NiS (nickel sulphide) [Fm3̄m]; r2SCAN, quasi-harmonic to first order, at constant pressure, with the electrons' part, if any; r2SCAN isobaric heat capacity at room temperature: 45.8 J/(mol K); vs measured: NiS (γ, R3m): heat capacity = 47.1 J/(mol K) (298.15 K)
Mg3CdTe4 [P-4m2]; r2SCAN+rVV10, quasi-harmonic to first order, at constant pressure, with the electrons' part, if any; r2SCAN isobaric heat capacity at room temperature: 189.6 J/(mol K)
BeB₂O₄ [Cc]; r2SCAN, quasi-harmonic to first order, at constant pressure, with the electrons' part, if any; r2SCAN isobaric heat capacity at room temperature: 80.5 J/(mol K)
CoFe₇ [Im3̄m]; r2SCAN, quasi-harmonic to first order, at constant pressure, with the electrons' part, if any; r2SCAN isobaric heat capacity at room temperature: 188.0 J/(mol K)
MnCr₂S₄ (manganese thiochromite) [C2/m]; r2SCAN, quasi-harmonic to first order, at constant pressure, with the electrons' part, if any; r2SCAN isobaric heat capacity at room temperature: 157.5 J/(mol K)
Zn₁₀YCa [Pmmm]; r2SCAN, quasi-harmonic to first order, at constant pressure, with the electrons' part, if any; r2SCAN isobaric heat capacity at room temperature: 299 J/(mol K)
YRh(BO3)2 [R-3]; r2SCAN, quasi-harmonic to first order, at constant pressure, with the electrons' part, if any; r2SCAN isobaric heat capacity at room temperature: 156 J/(mol K)
ZnNiMg [Cmcm]; r2SCAN, quasi-harmonic to first order, at constant pressure, with the electrons' part, if any; r2SCAN isobaric heat capacity at room temperature: 72.3 J/(mol K)
Sn₃GeO₈ [Immm]; r2SCAN, quasi-harmonic to first order, at constant pressure, with the electrons' part, if any; r2SCAN isobaric heat capacity at room temperature: 220 J/(mol K)
Na₄Si₂₃ [Pm3̄n]; r2SCAN, quasi-harmonic to first order, at constant pressure, with the electrons' part, if any; r2SCAN isobaric heat capacity at room temperature: 583 J/(mol K)
GaCrV₂ [F4̄3m]; r2SCAN, quasi-harmonic to first order, at constant pressure, with the electrons' part, if any; r2SCAN isobaric heat capacity at room temperature: 94.8 J/(mol K)
Y3AlO6 [Cmc21]; r2SCAN, quasi-harmonic to first order, at constant pressure, with the electrons' part, if any; r2SCAN isobaric heat capacity at room temperature: 193 J/(mol K)
In₃AgP₂Se₂ [P4̄m2]; r2SCAN+rVV10, quasi-harmonic to first order, at constant pressure, with the electrons' part, if any; r2SCAN isobaric heat capacity at room temperature: 186.4 J/(mol K)
Tb4PtGa12 [Im-3m]; r2SCAN, quasi-harmonic to first order, at constant pressure, with the electrons' part, if any; r2SCAN isobaric heat capacity at room temperature: 422 J/(mol K)
PdNb₃ [Pm3̄n]; r2SCAN, quasi-harmonic to first order, at constant pressure, with the electrons' part, if any; r2SCAN isobaric heat capacity at room temperature: 99.2 J/(mol K)
BaCuSF (barium copper sulfide fluoride) [P4/nmm]; r2SCAN, quasi-harmonic to first order, at constant pressure, with the electrons' part, if any; r2SCAN isobaric heat capacity at room temperature: 98.4 J/(mol K)
HgNi₂Y₂ [Immm]; r2SCAN, quasi-harmonic to first order, at constant pressure, with the electrons' part, if any; r2SCAN isobaric heat capacity at room temperature: 126.0 J/(mol K)
YGd₃O₆ [Ia3̄]; r2SCAN, quasi-harmonic to first order, at constant pressure, with the electrons' part, if any; r2SCAN isobaric heat capacity at room temperature: 209 J/(mol K)
Zr₅Sb₃O [P6₃/mcm]; r2SCAN, quasi-harmonic to first order, at constant pressure, with the electrons' part, if any; r2SCAN isobaric heat capacity at room temperature: 219.6 J/(mol K)
Zn₂Ni [Cmmm]; r2SCAN, quasi-harmonic to first order, at constant pressure, with the electrons' part, if any; r2SCAN isobaric heat capacity at room temperature: 74.1 J/(mol K)
Ti₃GaN₂ [P6₃/mmc]; r2SCAN, quasi-harmonic to first order, at constant pressure, with the electrons' part, if any; r2SCAN isobaric heat capacity at room temperature: 121.8 J/(mol K)
PdPo [P6₃/mmc]; r2SCAN, quasi-harmonic to first order, at constant pressure, with the electrons' part, if any; r2SCAN isobaric heat capacity at room temperature: 51.2 J/(mol K)
Sn₃ZrO₈ [Pmn2₁]; r2SCAN, quasi-harmonic to first order, at constant pressure, with the electrons' part, if any; r2SCAN isobaric heat capacity at room temperature: 226 J/(mol K)
PtRh₅Hf₂B [I4mm]; r2SCAN, quasi-harmonic to first order, at constant pressure, with the electrons' part, if any; r2SCAN isobaric heat capacity at room temperature: 209.7 J/(mol K)